hexagonal CuLi₂As (#194)
functional: hybrid DFT (HSE06)
cell volume (Z = 2): 119.5 Å³

Ta2PtPd (Amm2)
functional: HISS
cell volume: 130.7 Å³
number of formula units Z: 2
volume per atom: 16.34 Å³

trigonal NbSeTe (#164)
functional: PBE+D3(BJ)
cell volume: 140.3 Å³
number of atoms in the cell: 6

Sc8Cu3AgAl4 (Pm-3m)
functional: DFT (LDA)
cell volume: 284.5 Å³
number of atoms in the cell: 16
volume per atom: 17.78 Å³

CaLuNi2Ge4 (Amm2)
functional: DFT (r2SCAN)
cell volume: 280.3 Å³
number of atoms in the cell: 16

tetragonal TiSnSr₂O₆ (#87)
functional: MACE-MPA-0 (machine-learned potential)
cell volume: 258.4 Å³
number of formula units Z: 2

trigonal SnSc₂GeO₅ (#156)
functional: rev-vdW-DF2
cell volume: 122.7 Å³
number of formula units Z: 1

PbSiGe2 (P-4m2)
functional: PET-OMat-S (machine-learned potential)
cell volume (4 atoms): 108.6 Å³

trigonal Pb₂SeTe (#156)
functional: DFT (PBE)
cell volume: 164.3 Å³
number of formula units Z: 1
volume per atom: 41.08 Å³

monoclinic ReCdSr₂O₆ (#12)
functional: DFT (r2SCAN)
cell volume (Z = 2): 272.6 Å³
volume per atom: 13.63 Å³

orthorhombic Ag₅Ni (#65)
functional: DFT (r2SCAN)
cell volume (12 atoms): 193.0 Å³

monoclinic Y₂O₅C (#15)
functional: DFT (r2SCAN)
cell volume: 1163 Å³
number of formula units Z: 12
volume per atom: 12.11 Å³

Sr2PdGa5 (Cmcm)
functional: DFT (r2SCAN)
cell volume (Z = 4): 696.3 Å³

Ba5Ca (C2/m)
functional: DFT (r2SCAN)
cell volume (12 atoms): 760.0 Å³
volume per atom: 63.33 Å³

Mn3Co3GaSi (P4mm)
functional: optB86b-vdW
cell volume (8 atoms): 89.91 Å³

tetragonal TaTiO₄ (#119)
functional: DFT (r2SCAN)
cell volume: 149.9 Å³
number of atoms in the cell: 12